Calculated properties

zinc-blende CuO, ε = +2.4% along [110], all other strain components zero by MACE-MPA-0 (machine-learned potential) => lowest optical phonon at the zone centre (negative if imaginary) 265.8 cm⁻¹
Ni2Zn3Si [Fd-3m] by r²SCAN => permittivity at 633 nm (ε1) 1.4, permittivity at 633 nm (ε2) 28